Computed values

r2SCAN+U run on Co2Fe3Sn(PO4)6 (P1) finished: total magnetic moment = 2.00 μB per formula unit
r2SCAN+rVV10 run on NiHf2GeTe5 (#160) finished: total magnetic moment = 0.00 μB per formula unit